the (10-11) PdLi surface (P-6m2) was studied in PET-MAD, where its E_ads(H2, molecular) (MLIP energies and geometries) equals -0.12 eV.